{"compound": "Cs2Ca2InCl7", "space_group": "I4/mmm", "method": "r²SCAN+rVV10", "nearest-neighbour Ca–Cl distance [Å]": 2.66, "nearest-neighbour Cs–Cl distance [Å]": 3.41, "nearest-neighbour In–Cl distance [Å]": 3.67}
{"compound": "AgCuTh2N2Se2", "space_group": "Pccm", "method": "hybrid DFT (HSE06)", "computed minimum vertical gap between the valence and conduction bands [eV]": 1.87, "computed E_gap with SO coupling [eV]": 1.73, "D_calc [g/cm^3]": 8.95, "decomposition energy ΔEd (compound minus competing phases) [meV per atom]": 2}
{"compound": "SrRu2BGe2", "space_group": "P4/mmm", "method": "DFT-PBEsol", "bulk modulus B [GPa]": 134}
{"compound": "BiGa2AlS6", "space_group": "C2/c", "method": "DFT (r2SCAN)", "formation energy per atom [eV per atom]": -0.7}
{"compound": "Cu2Ti3V(PO4)6", "space_group": "P1", "method": "r²SCAN+U", "shear elastic modulus [GPa]": 50}
{"compound": "Ca2ScGaSe5", "space_group": "Cmc2_1", "method": "DFT (r2SCAN)", "bulk modulus B [GPa]": 47}
{"compound": "P63/mmc BaAgSb(10-10) on P3121 BiPO4(10-10)", "method": "r²SCAN+rVV10", "shortest nearest-neighbour distance across the interface [Å]": 2.47}
{"compound": "ZrMn2S6", "space_group": "P-3m1", "method": "rVV10", "isotropic shear modulus μ (Hill approximation) [GPa]": 25.97, "VRH Young's modulus [GPa]": 63.88, "C11 [GPa]": 133.5, "C12 [GPa]": 29.05, "C13 [GPa]": 13.96, "C33 [GPa]": 38.97}
{"compound": "BaAuAs", "space_group": "P-6m2", "method": "r²SCAN+rVV10", "elastic tensor component C11 [GPa]": 131, "elastic tensor component C12 [GPa]": 53.7, "elastic tensor component C13 [GPa]": 26.4, "elastic tensor component C33 [GPa]": 92.1, "elastic tensor component C44 [GPa]": 27.9}
{"compound": "ordered Cs0.5Li0.5PuSe2", "space_group": "Cmcm", "method": "r²SCAN+rVV10 shifted to the HSE06 gap", "a-axis refractive index at 589 nm": 2.46, "refractive index for 589 nm light polarised parallel to the b-axis": 2.47, "refractive index nc at 589 nm": 2.55}
{"compound": "Zr3SnO8", "space_group": "P-43m", "system": "interstitial Co atom", "method": "r²SCAN, against HSE06's band edges", "EC − ED [eV]": 1.18, "EA − EV [eV]": 4.76, "ionization energy of the deepest defect level, measured from the nearer band edge [eV]": 2.20}
{"compound": "AcAl2CrO6", "space_group": "C2/c", "method": "r²SCAN+U", "nearest-neighbour Al–O distance [Å]": 1.75, "nearest-neighbour Cr–O distance [Å]": 2.01, "nearest-neighbour Ac–O distance [Å]": 2.56}